First-principles data

According to DFT (r2SCAN), the germanium–indium complex (GeSi–InSi) in diamond cubic elemental silicon [Fd-3m] (remark: Ge_Si–In_Si(0) may not be converged) has a charge-state transition level (0/1-) referenced to the VBM of 0.12 eV.

According to DFT (r2SCAN), Mg2Pd4Cu2B [I4/mmm] has a L* of 82, an a* coordinate in CIELAB color space of -1, a CIELAB yellow-blue coordinate b* of 11 and a chroma in the CIE L*a*b* colour space of 11.

According to r²SCAN+rVV10, the Bi3Se4 (0001) [R-3m]/Ta (100) [Im-3m] interface, lattice match 4 has a work of separation (WoS) of 3.33 J m-2, a minimum interfacial distance of 2.53 Å and a Φ(Bi3Se4) − Φ(Ta) of 0.860 eV.

At the DFT (r2SCAN) level, TiNbCo4 [F-43m] shows a μ_0M of 0.82 T and a spin polarization ratio at the Fermi level of 45 %.

At the DFT (r2SCAN) level, Yb2RuH6 [Fm-3m] shows an average volume per atom of 10.1 Å³ per atom.

According to hybrid DFT (HSE06), arsenic substituting for bismuth (AsBi) (site 2 of 2) in Y3BiO6 [R-3] (1 in 4) has a lattice parameter a of 9.614 Å, a unit-cell parameter c of 11.49 Å, a mean dopant-site bond length (CN = 6) of 2.344 Å and a relative change in volume per atom of -1.072 %.

At the r²SCAN+rVV10 level, MoO2Cl2·H2O [Pmn21] shows a theoretical smallest valence-to-conduction band separation at the same k-point of 2.66 eV.

At the r²SCAN+rVV10 shifted to the HSE06 gap level, TlAuThTe3 [Cmcm] shows a theoretical optical absorption onset relative to E_g of 0.25 eV, a direct absorption onset at α = 10 μm⁻¹ of 2.25 eV, an α_direct at λ = 589 nm of 6.2 per μm and a photovoltaic efficiency limit of a 0.5 μm film from direct optical transitions of 24.7 %.

According to DFT (r2SCAN), ScTaRu2 [Fm-3m] has a magnetic moment of 0.00 μB/atom.

At the DFT (r2SCAN) level, CaPdAuGe2 [I-4m2] shows a DOS at the Fermi level (SOC included) of 0.42 per eV per atom.

At the DFT (r2SCAN) level, Ba2TaMoN5 [Cmc21] shows a C11 of 224 GPa, a C12 of 69.2 GPa, a C13 of 40.4 GPa, a C22 of 109 GPa, a C23 of 84.4 GPa and a C33 of 114 GPa.

According to DFT (r2SCAN), Sr2Pt2Zn3 [C2/m] has a volume-normalized absorption cross section of a small nanosphere in water (400–700 nm) of 27 μm²/μm³ and a volume-normalized absorption cross section of a small nanosphere in water (700–1350 nm) of 6.2 μm²/μm³.

At the r²SCAN+rVV10 level, the TiN (100) [Fm-3m]/HfGeO4 (001) [I41/a] interface shows a minimum interfacial distance of 1.94 Å and an interface dipole of -0.86 eV.

At the hybrid DFT (HSE06) level, a silicon vacancy (VSi) in 4H-carborundum [P63mc] (remark: v_Si can rearrange into a lower defect; shallow levels aren't counted) shows a most positive stable charge state of 0 e.

According to r²SCAN+rVV10, the Mo3B2 (100) [P4/mbm]/CaO (100) [Fm-3m] interface (remark: this method failed a lab check: work of separation) has a work of separation (WoS) of 1.42 J m-2.

At the r²SCAN+U level, BaHoFe4O7 [P1] shows an electron effective mass of 7.50 mₑ.

According to HSE06+D3(BJ), CsSrH3 [Pm-3m] (on the lattice of CsCaH3) has a theoretical E_g^dir of 3.585 eV.

According to DFT (r2SCAN), BaCdOPo [P63mc] (+2.25% biaxial strain in the (10-10) plane, other dimensions held) has a mean nearest-neighbor separation of 2.468 Å, a shortest Ba nearest-neighbour distance of 2.667 Å and a largest Ba–ligand distance in the first coordination shell of 2.698 Å.

According to hybrid DFT (HSE06), stannite Cu2CdSnTe4 has a theoretical gap between the highest occupied and lowest unoccupied levels of 0.684 eV.

At the r²SCANh level, NbMn2 [P63/mmc] (remark: in its own antiferromagnetic order) shows a magnetic moment of 0.00 μB/atom.

At the r²SCAN+rVV10 shifted to the HSE06 gap level, C7H8O2S [P21/c] shows a long-wavelength refractive index of 1.74, an electronic dielectric constant of 3.03, a refractive index at 589 nm of 1.78, a birefringence in the long-wavelength limit of 0.160, a birefringence at 589 nm of 0.178 and an Abbe's number of 28.

At the hybrid DFT (HSE06) level, YbHCl [P4/nmm] shows an electronic dielectric constant of 4.16, a refr. index of 2.04, a birefringence Δn of 0.034, a reflectivity below the band gap of 0.117 and an electronic polarizability of 5.93 Å³ per formula unit.

At the HSE06 + SOC level, p-type carriers in Ge3Te2Se [P3m1] shows a (S²σ/τ)_max at T = 300 K of 13 ×10¹⁰ W/(m K² s), a (S²σ/τ)_max at T = 600 K of 40 ×10¹⁰ W/(m K² s) and a (S²σ/τ)_max at T = 900 K of 73 ×10¹⁰ W/(m K² s).

According to hybrid DFT (HSE06), Cs6ZnS4 [P63mc] has a theoretical electronic band gap of 2.64 eV.